At the r2SCAN level, Mg2TaAlB8 in P6/mmm shows a ρλ along the worst axis of 42.9 ×10⁻¹⁶ Ω m².
According to r2SCAN, La4Ru2Zn3 in C2/m has a ρλ along the worst axis of 35.7 ×10⁻¹⁶ Ω m².
At the r2SCAN level, AcNi3Cu2 in P6/mmm shows a ρλ along the worst axis of 16.9 ×10⁻¹⁶ Ω m².
At the r2SCAN level, MgTi₅Ir₆ intermetallic in Immm shows a ρλ along the worst axis of 25.4 ×10⁻¹⁶ Ω m².